crystal; space group; observed; method; remark; result
monoclinic diarsenic tritelluride; -; band gap 1.0 eV (monoclinic, 0 K); HSE06; -; calculated min. direct gap 0.88 eV
Ag2HfTe3; P21/m; -; HSE06; -; "calculated min. direct gap 0.71 eV; calculated band gap including spin-orbit coupling 0.69 eV; calculated direct band gap with SOC 0.71 eV"
K₂AuAs; Cmcm, no. 63; -; HSE06; -; "calculated min. direct gap 1.58 eV; calculated band gap including spin-orbit coupling 1.44 eV; calculated direct band gap with SOC 1.48 eV"
RbCoAsF₆; P1, no. 1; -; HSE06; -; calculated min. direct gap 5.03 eV
RbZn2NpBr8; R-3; -; HSE06; -; calculated min. direct gap 3.82 eV
beta-yttrium sulfofluoride; -; -; HSE06; -; "calculated min. direct gap 4.36 eV; calculated band gap including spin-orbit coupling 3.53 eV"
Ba₃GeI₂; Fddd, no. 70; -; HSE06; -; "calculated min. direct gap 0.57 eV; calculated band gap including spin-orbit coupling 0.57 eV; calculated direct band gap with SOC 0.57 eV"
KLaP₂S₆; P2₁/c, no. 14; -; HSE06; -; "calculated min. direct gap 3.99 eV; calculated band gap including spin-orbit coupling 3.95 eV"
MgCdInAsSe₂; R3m, no. 160; -; r2SCAN; -; calculated min. direct gap 0.70 eV
C₁₆H₁₃ClN₂O₃; Cc, no. 9; -; HSE06; -; "calculated min. direct gap 3.34 eV; calculated band gap including spin-orbit coupling 3.21 eV"
NaLi₂IrCl₈; P-1, no. 2; -; HSE06; -; calculated min. direct gap 0.61 eV
CmCd3P3; P63/mmc; -; HSE06; -; "calculated min. direct gap 1.17 eV; calculated band gap including spin-orbit coupling 1.13 eV"
FeCr₂V₃(PO₄)₆; P1, no. 1; -; HSE06; -; calculated min. direct gap 2.35 eV
Er₂CdS₄ spinel; -; band gap 1.8 eV (spinel); HSE06; 4f levels left out; calculated min. direct gap 2.10 eV
RbLaPuBr6; P-31c; -; HSE06; -; calculated min. direct gap 1.60 eV
FrV(SO₄)₂; P-3, no. 147; -; HSE06; -; "calculated min. direct gap 3.45 eV; calculated band gap including spin-orbit coupling 3.22 eV"